vdW-DF3-opt2 predicts that hexagonal NbSi2 has a unit cell volume (9 atoms) of 131.8 Å³.

SevenNet-0 (machine-learned potential) predicts that NaNCO (space group R3m) has a unit cell volume (hexagonal axes, 12 atoms) of 176.8 Å³.

LDA predicts that CdZnSeTe (space group R3m) has a unit cell volume (hexagonal axes) of 328.9 Å³ and a number of formula units Z of 3.

HSE06 gives SrMg2Sb2 (space group P-3m1) a unit cell volume (5 atoms) of 151.7 Å³.

r2SCAN gives NaMgP (space group P4/nmm) a unit cell volume of 126.8 Å³ and a number of formula units Z of 2.

r²SCAN+U gives Cs2Cr2OF5 (space group Fmm2) a unit cell volume of 654.8 Å³ and a number of formula units Z of 4.

PET-MAD-S 1.6+D3(BJ) (machine-learned potential) predicts that SiCl4 (space group I-42m) has a unit cell volume (Z = 2) of 286.9 Å³ and a volume per atom of 28.69 Å³.

PET-OMat-S (machine-learned potential) predicts that Nb4Mo3Ni2 (space group P-3m1) has a unit cell volume (Z = 1) of 143.4 Å³.